Calculated properties

Rb2Hg3Te2 (C2/m) / HSE06 hybrid DFT / calculated direct gap Eg^dir 0.65 eV / calculated band gap including spin-orbit coupling 0.45 eV / calculated Eg^dir (with SOC) 0.45 eV
Li6Np2O7 (P-1) / HSE06 hybrid DFT / calculated direct gap Eg^dir 3.49 eV
scheelite-type EuWO₄ / HSE06 hybrid DFT / calculated direct gap Eg^dir 1.67 eV
PbV6O11 (Cc) / HSE06 hybrid DFT / calculated direct gap Eg^dir 1.70 eV / calculated band gap including spin-orbit coupling 1.64 eV